## Li2Ti3Pd2AuInAl2 (space group Imm2)
HSE06 results
theoretical minimum direct band gap: 0.95 eV
theoretical E_g (with SOC): 0.94 eV
volumetric mass density: 6.99 g/cc
formation energy with respect to competing phases: 52 meV atom⁻¹

## monoclinic HgOsBr₆ (mercury osmium bromide) (space group C2/c, no. 15)
r2SCAN+rVV10 results
Os-site μ_spin magnitude (incl. SOC): 1.06 Bohr magnetons

## monoclinic HgGa₂Te₂S₂ (space group C2, no. 5)
r2SCAN+rVV10 results
ΔE_hull: 51 meV atom⁻¹
crystal binding energy relative to isolated atoms: 3.05 eV/atom
volumetric mass density: 5.76 g/cc
formation enthalpy with spin-orbit coupling: -0.488 eV/atom

## tetragonal La₄SnBi₂Te (lanthanum tin bismuth telluride) (space group I4̄m2, no. 119)
r2SCAN+rVV10 results
DOS at E_F with SOC: 0.15 per eV per atom

## Ba2Ir3InSn4 (space group P-4m2)
r²SCAN results
unscreened Drude plasma frequency ħω_p: 3.77 eV
minimum unscreened plasma energy over polarizations: 2.43 eV
lowest volume plasmon energy E_p: 11.77 eV
localised surface plasmon Q factor (−ε_1/ε_2) for 633 nm light: 0.43
percentage of solar radiation absorbed by an opaque slab: 42 %
daylight transmittance of a 10 nm film: 38 %

## zircon-type ScAsO₄
r2SCAN shifted to the HSE06 gap results
long-wavelength refractive index: 1.89
high-frequency relative permittivity: 3.57
refractive index at a wavelength of 589 nm: 1.92
long-wavelength birefringence: 0.118
optical birefringence at 589 nm: 0.124
Abbe number: 46

## Zr2FeIr3Si4 (space group P-4m2)
r²SCAN results
mean atoms-in-molecules (AIM) charge on Zr: 1.77 e
mean atoms-in-molecules (AIM) charge on Fe: -0.04 e
mean atoms-in-molecules (AIM) charge on Ir: -2.69 e
mean atoms-in-molecules (AIM) charge on Si: 1.14 e

## orthorhombic ZrO₂(210) covered by TaN(112̄0) [P6̄m2]
r2SCAN+rVV10 results
minimum interfacial distance: 1.96 Å
interfacial dipole energy: 1.52 eV